- VGa4 (Im-3m): DFT (PBEsol) unit cell volume (Z = 2) 187.1 Å³, volume per atom 18.71 Å³
- InAl₂Ga₄P₄Sb₃ (#8): PET-OMat-S+D3(BJ) (machine-learned potential) volume of the conventional unit cell (Z = 2) 676.6 Å³
- neptunium antimonide (#123): rVV10 conventional cell volume (Z = 1) 53.70 Å³, volume per atom 26.85 Å³
- rock-salt hafnium nitride: DFT (PBE) cell volume (8 atoms) 93.24 Å³